Calculated properties

At the r2SCAN level, La3Mg4Al2 (C2/m) shows an electron count per formula unit in the interstitial region of 0.35.
At the r2SCAN+rVV10 level, RbNaTe5 (No. 8) shows a dNN(Te–Te) of 2.79 Å, a dNN(Na–Te) of 3.34 Å and a dNN(Rb–Te) of 3.58 Å.
At the r2SCAN level, a SrMg2Rh(001) slab (No. 63) (16.0 Å film) shows a computed band gap Eg of 0.00 eV.
At the r2SCAN level, La2Ni4Ge3Si (No. 115) shows an enthalpy of formation of -0.72 eV atom⁻¹.
At the r2SCAN level, Sr3In7Ga2 (No. 65) shows an average net Bader charge per Sr atom of 1.34 e, an average net Bader charge per In atom of -0.41 e and an average net Bader charge per Ga atom of -0.58 e.
At the PBEsol level, RhCo3C (No. 221) shows a theoretical density of 9.352 g/cc, a nearest-neighbor distance averaged over all atoms of 2.018 Å, a lattice constant a of 3.728 Å and an avg. NN distance at the C site (6 neighbors) of 1.864 Å.
At the r2SCAN+rVV10 level, VCo4Ga3 (Cmmm) (Cmmm order with 42% unlike pairs) (remark: doubtful: it includes the strain energy of another functional's geometry) shows a ΔE vs. I4/mmm order of 16.57 meV atom⁻¹.
According to r2SCAN shifted to the HSE06 gap, La2CrVS6 (No. 14) has a static index of refraction (electronic only) of 2.84, a high-frequency dielectric constant ε∞ of 8.08, a refractive index n (λ = 589 nm) of 3.35, a Δn(λ → ∞) of 0.141, a 589 nm birefringence of 0.336 and an E_onset (direct absorption, α = 1/μm) of 1.95 eV.